Simulation summary

copper indium fluoride (Cu$_2$InF$_6$) in Pnnm, No. 58 | r2SCAN meta-GGA | single-crystal elastic constant C44 17.1 GPa | single-crystal elastic constant C55 16.7 GPa | single-crystal elastic constant C66 13.7 GPa
Ca2RhIr3Sn4 in P-4m2 | r2SCAN meta-GGA | single-crystal elastic constant C11 138 GPa | single-crystal elastic constant C12 95.4 GPa | single-crystal elastic constant C13 109 GPa | single-crystal elastic constant C33 168 GPa | single-crystal elastic constant C44 23.3 GPa | single-crystal elastic constant C66 42.0 GPa
La3Ag2Sn4 in C2/m | r2SCAN meta-GGA | single-crystal elastic constant C11 94.9 GPa | single-crystal elastic constant C12 59.0 GPa | single-crystal elastic constant C13 33.3 GPa | single-crystal elastic constant C22 121 GPa | single-crystal elastic constant C23 33.0 GPa | single-crystal elastic constant C33 129 GPa
Zr$_3$NiIr$_2$In$_2$Al in Amm2, No. 38 | r2SCAN meta-GGA | single-crystal elastic constant C44 73.5 GPa | single-crystal elastic constant C55 98.0 GPa | single-crystal elastic constant C66 89.8 GPa